Simulation summary

- TiGaCl6 [R3]: rVV10 volume of the unit cell (hexagonal axes, 24 atoms) 573.3 Å³
- Pd2HgAg [C2/m]: DFT (PBE) volume of the unit cell 138.1 Å³, number of formula units Z 2
- TlBiO2Cl2 [Pmmn]: r2SCAN meta-GGA volume of the unit cell (Z = 2) 247.9 Å³, volume per atom 20.66 Å³
- Sn3CSi8 [Cm]: PET-OMAD-S (machine-learned potential) unit-cell volume (24 atoms) 503.0 Å³
- LaCd2 [P6/mmm]: DFT (PBEsol) volume of the conventional unit cell (3 atoms) 75.93 Å³
- Ca2Ni2Cu [Immm]: DFT-LDA unit cell volume 171.0 Å³, number of atoms in the cell 10, volume per atom 17.10 Å³
- SrNbP [P4/nmm]: r2SCAN+rVV10 unit cell volume 156.0 Å³, number of atoms in the cell 6, volume per atom 26.00 Å³
- VMnB8 [P21212]: r2SCAN meta-GGA conventional cell volume 148.4 Å³, number of atoms in the cell 20
- Ga3PSb2 [I-4m2]: r2SCAN meta-GGA unit cell volume (Z = 2) 309.2 Å³
- GaAl2N3 [I4/mmm]: PET-OMat-S (machine-learned potential) cell volume 106.3 Å³, number of atoms in the cell 12
- LiHSe [Ama2]: HSE06 hybrid DFT cell volume V 221.1 Å³, number of atoms in the cell 12
- rock salt YSb: BLYP conventional cell volume 252.3 Å³, number of atoms in the cell 8
- Ru5Pt3 [Amm2]: BEEF-vdW unit cell volume 234.0 Å³, number of formula units Z 2
- CsCl-type RuTi: PET-OMAD-S (machine-learned potential) unit cell volume (Z = 1) 28.21 Å³
- MgPd3Cu2 [P-3m1]: r2SCAN meta-GGA volume of the conventional unit cell 83.03 Å³, number of formula units Z 1, volume per atom 13.84 Å³
- RuPt4NiSi4 [Amm2]: r2SCAN+SOC volume of the unit cell 285.1 Å³, number of atoms in the cell 20, volume per atom 14.25 Å³